Within HSE, V substituting for Sn in IrSn (space group P-3m1) (1 in 18) is found to have a density of states N(E) averaged over approximately EF ± 0.4 eV of 0.298 states/eV per atom.
Within GGA-PBEsol, Ag2Cr2TiSe6 (space group P-31m) is found to have a density of states N(E) averaged over approximately EF ± 0.4 eV of 0.278 states/eV per atom, a spin polarisation of the electronic states near the Fermi level of 16.65 % and a maximum site-projected spin moment of 2.862 μB.
TiCoIrAl (space group P4222) was studied in DFT-LDA, where its density of states N(E) averaged over approximately EF ± 0.4 eV equals 0.714 states/eV per atom, its spin polarisation of the electronic states near the Fermi level equals 6.47 % and its maximum site-projected spin moment equals 0.638 μB.
Fe6AlGa (space group Pmmn) (superlattice, 2/2 stacking) was studied in r²SCAN, where its density of states N(E) averaged over approximately EF ± 0.4 eV equals 0.749 states/eV per atom, its spin polarisation of the electronic states near the Fermi level equals -53.17 % and its maximum site-projected spin moment equals 2.514 μB.
Within HSE, an antimony-on-germanium substitution (Sb(Ge)) in Si7C5Ge2 (space group Imm2) (substitution level 1/4) is found to have a density of states N(E) averaged over approximately EF ± 0.4 eV of 0.063 states/eV per atom.
Within r²SCAN, MoGeO4 (space group P-421m) is found to have a density of states N(E) averaged over approximately EF ± 0.4 eV of 0.172 states/eV per atom, a spin polarisation of the electronic states near the Fermi level of 91.60 % and a maximum site-projected spin moment of 1.762 μB.
rock-salt GaTe was studied in r²SCAN, where its density of states N(E) averaged over approximately EF ± 0.4 eV equals 0.398 states/eV per atom.
Within HISS, a platinum-on-rhodium substitution (Pt(Rh)) (4-fold site) in La2Rh3CuGa4 (space group P-4m2) (with 16.7% platinum) is found to have a density of states N(E) averaged over approximately EF ± 0.4 eV of 0.554 states/eV per atom.